Computed values

Crystal  Symmetry  System  Functional  Result
ZrAl8C7  R-3m  dilute O-for-C substitution  r2SCAN meta-GGA  ΔH_soln (at solute saturation) -0.14 eV; change in volume on solute incorporation -5.2 Å³ per solute atom
C11H13CuN5O4  P-1  -  HSE06 hybrid DFT  maximum absolute local magnetic moment on Cu (atomic-sphere integration) 0.76 μB